Calculations on MgCd4HgSe6 (Cm, monoclinic) with DFT-PBEsol yield a conventional cell volume (Z = 2) of 672.5 Å³.

With DFT (r2SCAN), we obtain for Zr2Ta2WC5 (P63/mmc) a conventional cell volume (20 atoms) of 231.6 Å³.